Calculated properties

tetragonal TlS in I4/mcm, (110) surface | r²SCAN+rVV10 (remark: may be polar) | surface energy σ 0.7 J/m²
triclinic copper metavanadate(0 1 -1) surface | r²SCAN+U+rVV10 | surface energy σ 0.7 J/m²
Y<sub>3</sub>Sc<sub>2</sub>AlN<sub>6</sub>(0 1 0) surface in C2/m, monoclinic, 9.8 Å film | r²SCAN | surface energy σ 2.3 J/m²
CaZnBi<sub>2</sub>(1 0 1) surface in P4/nmm, tetragonal | r²SCAN | surface energy σ 0.4 J/m²
BaMg2F6 in P4/mmm, (112) surface | r²SCAN | surface energy σ 0.6 J/m²
oxygen difluoride(0 1 1) surface in Aea2, orthorhombic | r²SCAN+rVV10 | surface energy σ 0.1 J/m²